Compound, Symmetry, Theory, Result
BaAgInSn₂, I4mm, r2SCAN, formation enthalpy -0.46 eV atom⁻¹
La₂Ir₃AuAs₄, P4̄m2, r2SCAN, electron occupation of the 5d subshell per gold atom 9.4; centre of gravity of the occupied Au 5d states with respect to the Fermi energy -5.34 eV; electron occupation of the 4s subshell per arsenic atom 1.6; centre of gravity of the occupied As 4s states with respect to the Fermi energy -12.06 eV; electron occupation of the 4p subshell per arsenic atom 3.5; centre of gravity of the occupied As 4p states with respect to the Fermi energy -4.56 eV